First-principles data

[r²SCAN and r²SCAN+rVV10] Sr2MgAs2 (space group Cmc21): static dielectric constant = 14